Simulation summary

r2SCAN, from the optical spectrum gives the Ho-Hg compound Ho2Hg in I4/mmm, no. 139 an ωp,intra of 3.38 eV.

HISS predicts that the (001) facet of mercury phosphide HgP2 in P4_32_12, no. 96 (d_slab = 9.8 Å) has a surface ionization potential of 5.3 eV.

r2SCAN shifted to the HSE06 gap predicts that AgTaO2F2 in P2_1/m, no. 11 has a real part of the refractive index at 589 nm with the electric field 40° off the a axis of 1.76, a refractive index nb at 589 nm of 1.87 and a principal index of refraction at λ = 589 nm with vibration direction 37° from c of 1.97.

r2SCAN gives ScRu2Al in P4/mmm a density of 7.73 g/cm3, a signed distance to the hull of all other phases (positive above) of 9 meV/atom, a crystal binding energy relative to isolated atoms of 5.68 eV per atom and a N(EF) of 0.87 per eV per atom.

r2SCAN gives the sodium thallium cobalt oxide Na4Tl3CoO8 in R-3m, no. 166 an E_hull of 75 meV/atom, a crystal binding energy relative to isolated atoms of 3.61 eV per atom, a density of 7.44 g/cm3 and a formation energy E_f calculated with spin–orbit coupling (SOC) of -1.214 eV per atom.

r2SCAN predicts that the yttrium oxide YO2 in I4/mmm, no. 139 has a saturation magnetization of 0.00 T and an abs((N_↑ − N_↓)/(N_↑ + N_↓)) at EF of 0.00 %.

HISS gives HfPtS3Se in Cm, no. 8 a theoretical band gap of 1.5 eV.

r2SCAN predicts that the calcium zinc silicide Ca3Zn4Si4 in Immm, no. 71 has a compression modulus of 69 GPa.

r2SCAN+rVV10 predicts that amorphous C74H19B7 at 2.886 g/cm³ (remark: a learned potential made the glass; the glass is under strong stress) has a pressure in the simulation cell of 22.1 GPa.

PBEsol predicts that Gd3Ag3SiGe2 in P-6, no. 174 has a ΔEf of -0.7 eV per atom.

r2SCAN+rVV10 gives a RuAl (110) [Pm-3m]/BaAgSb (11-20) [P6_3/mmc] junction a shortest nearest-neighbor distance across the interface of 2.59 Å and an interface dipole potential step ΔV of 1.48 eV.

PET-OMat-S (machine-learned potential) gives the zinc iron nitride ZnFe7N2 in I4/mmm, no. 139 a Hill shear modulus of 55.17 GPa, a Hill Young's modulus EH of 149.3 GPa, a C11 of 266.9 GPa, a C12 of 135.5 GPa, a C13 of 127.4 GPa and a C33 of 222.0 GPa.

HSE06+D3 predicts that C4H12Br4CuN2 in C2/c has a largest atomic spin magnetic moment of 0.561 μ_B.

r2SCAN gives the Sc-Ir compound Sc5Ir3 in C2/m, no. 12 a mean atomic volume of 19 Å³/atom.

r2SCAN predicts that the rubidium yttrium zinc fluoride Rb2YZn3F12 in R-3m, no. 166 has a CIE 1976 lightness of 15, an a* value of 3, a yellowness (b*) of 2 and a chroma C* of 3.

r2SCAN with HSE06 band edges predicts that a C-for-As substitution (CAs) in chalcopyrite CdSiAs2 in I-42d, no. 122 (in the growth environment that most promotes this defect) has a formation energy in the 0 charge state with the Fermi level at the valence band maximum of 2.79 eV and a formation energy in the -1 charge state with the Fermi level at the valence band maximum of 2.81 eV.